Simulation summary

According to DFT-r2SCAN, RhIrCu2Zn4 (P4/mmm) has a mean atomic volume of 13.0 Å3/atom.